DFT results

DFT-r2SCAN run on hexagonal lutetium oxyselenide (P63/mmc) finished: r2SCAN high-frequency relative permittivity = 5.27
r2SCAN+rVV10 run on WN(10-12) grown on t-ZrO2(001) finished: smallest cross-interface atomic separation = 1.87 Å
r2SCAN+U shifted to the HSE06 gap run on ZnW2O6 (Cc) finished: refractive index n for 589 nm light polarised almost normal to the a–b plane = 2.16, real part of the refractive index at 589 nm with the electric field 8° off the a axis = 2.52, n (E ∥ b, λ = 589 nm) = 2.92
DFT-r2SCAN run on RbCdClBr2 (P21/m), -0.75% biaxial strain in the (001) plane finished: average volume per atom = 32.4 Å³/atom